- Cs2FeGe2O6 (C2221, No. 20): PBE+U (remark: another spin order may be lower) magnetic moment per formula unit 4.00 μB
- Zr2SbAsTe2 (Pmmn): r2SCAN magnetic moment 0.00 μB/formula unit